DFT results

Nb6Ni16Si7 (Fm-3m) was studied in DFT-PBE, where its net magnetic moment equals 0.00 μB per formula unit.
Within DFT-r2SCAN, rhombohedral BiNd3O6 (R-3) (remark: 4f moments left out) is found to have a net moment of 0.00 μB/formula unit.
monoclinic As2Fe2O7 (C2/m) was studied in rMS-RPBEl (remark: another spin order may be lower), where its total spin moment equals 8.02 μB/formula unit.
orthorhombic Na5O4Y (Pbca) was studied in r2SCAN+rVV10, where its total magnetic moment equals 0.00 μB per formula unit.
Within DFT-r2SCAN, orthorhombic AgAu2Th (Pmmn) is found to have a net moment per formula unit of 0.00 μB.
cubic Al2BFe6 (Fm-3m) was studied in DFT-r2SCAN, where its total spin moment per formula unit equals 14.44 μB.
Within DFT-r2SCAN, monoclinic Bi4Na5Se9 (C2/m) (remark: the magnetic order is undecided) is found to have a magnetic moment per formula unit of 0.21 μB.
CaFeRuGe2 (I-4m2) was studied in DFT-PBEsol, where its total spin moment per formula unit equals 1.82 μB.
hexagonal BGdNi4 (P6/mmm) was studied in DFT-r2SCAN, where its net magnetic moment equals 7.04 μB/formula unit.
Within r2SCAN+U, rhombohedral O3ScTi (R-3) is found to have a magnetic moment per formula unit of 0.00 μB.
Within DFT-r2SCAN, rhombohedral Li6Mg4Se2Si2SrTe2 (R-3m) is found to have a total magnetic moment of 0.00 μB per formula unit.
Within DFT-PBE, rhombohedral CCrNNb (R3m) (remark: another spin order may be lower) is found to have a magnetic moment per formula unit of 1.87 μB.
Ni2SiO4 (Fd-3m) was studied in DD-RSH-CAM (remark: other calculations of this phase find no net moment), where its total magnetic moment equals 4.00 μB per formula unit.
Zr2Ta2CuC3 (P63/mmc) was studied in DFT-r2SCAN, where its net magnetic moment equals 0.00 μB/formula unit.
triclinic sodium orthostannate (P-1) was studied in DFT-PBE, where its total magnetic moment equals 0.00 μB/formula unit.
Within DFT-r2SCAN, orthorhombic lithium zinc germanate (Pmn21) is found to have a net moment per formula unit of 0.00 μB.
cubic Bi7C12La21Mn8 (Fm-3m) was studied in DFT-r2SCAN, where its net moment per formula unit equals 0.00 μB.
tetragonal CuNi6Ru (P4/mmm) was studied in DFT-r2SCAN, where its magnetic moment per formula unit equals 5.96 μB.
Within DFT-r2SCAN, Rb2O2 (P62) is found to have a net magnetic moment per formula unit of 0.00 μB.
UNi4Sn (F-43m) was studied in PBEsol+SOC (remark: doubtful), where its net moment equals 0.01 μB per formula unit.
Within DFT-r2SCAN, orthorhombic Ca2PdSr (Cmcm) is found to have a magnetic moment of 0.00 μB/formula unit.
Within r2SCAN+rVV10, rhombohedral InNa2O4Y (R-3m) is found to have a magnetic moment of 0.00 μB per formula unit.
tetragonal Ba2O9Re2 (P4/nmm) was studied in DFT-PBEsol, where its magnetic moment equals 0.00 μB per formula unit.
orthorhombic InNa5S4 (P21212) was studied in DFT-r2SCAN, where its total magnetic moment per formula unit equals 0.00 μB.